Computed values

Calculations on Cr3SBr4Cl3 (space group P3m1) with r2SCAN+U+rVV10 shifted to the HSE06 gap yield an index of refraction at 589 nm for light polarized perpendicular to the c-axis of 2.42 and a refractive index n in the crystallographic c direction at λ = 589 nm of 2.25.